Computed values

compound	symmetry	method	onset of direct absorption at 1 per μm [eV]	theoretical onset above band gap [eV]	onset of direct absorption at 10 per μm [eV]	direct absorption at 589 nm [per μm]	efficiency of an ideal solar cell 0.5 μm thick by direct absorption [%]
CaCr2O4	Cmcm	r2SCAN+U shifted to the HSE06 gap	4.38	0.11	4.73	0.00	0.0
AgNaBrCl	P-6m2	r2SCAN+rVV10 shifted to the HSE06 gap	3.23	0.16	4.72	0.00	2.4
C6H4Cl2CoN2	Pnma	r2SCAN+rVV10 shifted to the HSE06 gap	3.85	0.26	5.58	0.00	0.1
OsInLi4O6	C2	r2SCAN shifted to the HSE06 gap	2.85	0.09	3.07	0.00	6.1
C7H4N3OTl	P21/c	r2SCAN+rVV10 shifted to the HSE06 gap	3.00	0.08	3.03	0.00	4.4
Hg2ReO6H	Cm	r2SCAN+rVV10 shifted to the HSE06 gap	4.12	0.28	4.88	0.00	0.0
AuOF	R-3	r2SCAN shifted to the HSE06 gap	3.36	0.13	4.05	0.00	1.8
calcium dodecahydro-closo-dodecaborate (CaB12H12)	C2/c	r2SCAN shifted to the HSE06 gap	6.63	0.25	6.93	0.00	0.0
CdKBr2F	P21/m	r2SCAN+rVV10 shifted to the HSE06 gap	4.73	0.28	5.26	0.00	0.0
Al2Ba5Se8	Cmce	r2SCAN+rVV10 shifted to the HSE06 gap	3.46	0.30	4.13	0.00	1.7
CeAg2TlBr6	R3	r2SCAN+U shifted to the HSE06 gap	3.91	0.39	5.10	0.00	0.5
IrCdCsBr6	P312	r2SCAN+rVV10 shifted to the HSE06 gap	3.49	0.07	3.65	0.00	1.3
GaScMgS4	Pnma	r2SCAN shifted to the HSE06 gap	3.14	0.27	3.74	0.00	3.3
Tl2CdFeCl6	P4mm	r2SCAN+U+rVV10 shifted to the HSE06 gap	4.34	1.34	4.67	0.00	0.1
Bi2(SO4)3	C2/c	r2SCAN shifted to the HSE06 gap	5.78	0.17	5.93	0.00	0.0
C16H48Si8	P-1	r2SCAN+rVV10 shifted to the HSE06 gap	4.97	0.54	5.21	0.00	0.0
PbBi2MgO6	R3	r2SCAN shifted to the HSE06 gap	3.69	0.35	3.69	0.00	0.5
Rb3NaTh2S6	C2/m	r2SCAN+rVV10 shifted to the HSE06 gap	4.04	0.15	4.21	0.00	0.0
RbAc(SO4)2	P-1	r2SCAN shifted to the HSE06 gap	8.35	0.58	8.55	0.00	0.0
lithium manganate(V) (Li3MnO4)	Pmn21	r2SCAN+U shifted to the HSE06 gap	3.57	0.05	3.89	0.00	1.0
C14H12Br2HgN2O4	C2/c	r2SCAN+rVV10 shifted to the HSE06 gap	4.45	0.10	4.62	0.00	0.0
La2OSe2	P21/c	r2SCAN shifted to the HSE06 gap	3.04	0.07	3.58	0.00	4.0
CoIn2IO8	Cmmm	r2SCAN shifted to the HSE06 gap	3.44	0.69	3.72	0.00	2.5
potassium tetrachloroplumbate(II) (K2PbCl4)	Pbam	r2SCAN+rVV10 shifted to the HSE06 gap	4.72	0.46	5.53	0.00	0.0